Calculated properties

At the r²SCAN level, Li2ScGaTe4 (I-4) shows a unit cell volume (16 atoms) of 513.6 Å³ and a volume per atom of 32.10 Å³. At the r²SCAN level, orthorhombic ZnHf₂O₅ (#63) shows a unit cell volume of 427.5 Å³ and a number of formula units Z of 4. At the r²SCAN level, BaTeF6 (Pm) shows a unit cell volume (Z = 1) of 129.9 Å³ and a volume per atom of 16.24 Å³. At the GGA-PBEsol level, tetragonal Cs₂ZrBr₅I (#107) shows a unit cell volume of 657.7 Å³ and a number of formula units Z of 2. At the GGA-PBEsol level, orthorhombic Hf₃Zr₆N (#36) shows a unit cell volume of 815.3 Å³ and a number of atoms in the cell of 40. At the GGA-PBEsol level, monoclinic Hg₂ZnSSe₂ (#8) shows a unit cell volume of 302.9 Å³ and a number of formula units Z of 2. According to GGA-PBE, cubic Cs₂TlCuF₆ (#225) has a unit cell volume of 766.8 Å³ and a number of formula units Z of 4. At the r²SCAN level, monoclinic Sr₃Ge₂N₂ (#11) shows a unit cell volume (14 atoms) of 312.8 Å³. According to r²SCAN, Cu3S2 (R32) has a unit cell volume (hexagonal axes) of 226.8 Å³ and a number of formula units Z of 3. At the SCAN level, monoclinic Mg₃PBr₃ (#6) shows a unit cell volume of 205.0 Å³ and a number of formula units Z of 1. According to r²SCAN, orthorhombic MoCu (#59) has a unit cell volume of 55.46 Å³ and a number of formula units Z of 2. At the CHGNet 0.3.0 (machine-learned potential) level, 8H-SiC (P63mc) shows a unit cell volume (Z = 8) of 167.9 Å³. According to SevenNet-l3i5 (machine-learned potential), Zr2NbWC4 (P-1) has a unit cell volume (Z = 1) of 95.75 Å³. At the r²SCAN level, triclinic ZrTaW₂C₄ (#2) shows a unit cell volume (Z = 1) of 89.41 Å³. According to GGA-PBE, cubic perovskite RbCaF₃ has a unit cell volume (5 atoms) of 92.05 Å³. According to GGA-PBE, tetragonal In₂BP₃ (#119) has a unit cell volume (12 atoms) of 248.5 Å³.